Computed values

| Compound | Symmetry | Method | Remark | Undoped Seebeck coefficient (a, 600 K) [μV/K] | Undoped Seebeck coefficient (a, 900 K) [μV/K] | Undoped Seebeck coefficient (b, 600 K) [μV/K] | Undoped Seebeck coefficient (b, 900 K) [μV/K] | Undoped Seebeck coefficient (c, 600 K) [μV/K] | Undoped Seebeck coefficient (c, 900 K) [μV/K] |
|---|---|---|---|---|---|---|---|---|---|
| CdGeAsP | I2_12_12_1 | r²SCAN+SOC | The undoped crystal's own electrons and holes change the coefficient by 10 μV/K or more up to 10¹⁸ per cm³ at 900 K, and the second set's often at heavier doping and lower temperature too. Those values hang on the gap, and on giving electrons and holes the same relaxation time. r2SCAN usually makes a gap too narrow. HSE06 gives these bands a gap of 1.07 eV | -376 | -250 | -393 | -258 | -370 | -254 |